Simulation summary

Within PBEsol+DMFT, TiTaCo3Cu (space group R3m, #160) is found to have an electronic specific-heat coefficient γ of 22.788 mJ/(mol K²).
Nb5Te4 (space group I4/m) was studied in PBEsol+DMFT, where its electronic specific-heat coefficient γ equals 15.039 mJ/(mol K²).
Within PBEsol+DMFT, ordered Mo0.5W1.5Ta (space group Amm2, #38) is found to have an electronic specific-heat coefficient γ of 3.138 mJ/(mol K²).
La2PdSn (space group P4/mmm, #123) was studied in PBEsol+DMFT, where its electronic specific-heat coefficient γ equals 6.140 mJ/(mol K²).